DFT results

## Cu2ZnY2Se5 in Cm
GGA-PBEsol results
conventional cell volume (20 atoms): 473.2 Å³
volume per atom: 23.66 Å³